Computed values

According to DFT (r2SCAN), Ti₃Rh₄Sn [Pmma, no. 51] has a magnetic moment of 0.00 μB per formula unit.

At the DFT-PBEsol level, Sr₂FeO₂F₂ [I4/mmm, no. 139] (remark: another spin order may be lower) shows a magnetic moment of 3.13 μB per formula unit.

At the PBE+U level, ZnCo₂Mn₂O₈ [C2, no. 5] (remark: another spin order may be lower) shows a magnetic moment of 6.99 μB per formula unit.

At the PBE+U level, Gd₂RuSn₂ [C2/m, no. 12] (remark: another spin order may be lower) shows a magnetic moment of 14.7 μB per formula unit.

At the r²SCAN+rVV10 level, Ra₂AsBr [R-3m, no. 166] shows a magnetic moment of 0.00 μB per formula unit.

According to r²SCAN+U, InRhTiO₅ [P-1, no. 2] has a magnetic moment of 0.00 μB per formula unit.

According to DFT (r2SCAN), ScNbMo₂ [Fm-3m, no. 225] (remark: the magnetic order is undecided) has a magnetic moment of 0.5 μB per formula unit.

At the DFT (r2SCAN) level, Na2InCr2S6 [C2/m] (remark: the magnetic order is undecided) shows a magnetic moment of 5.00 μB per formula unit.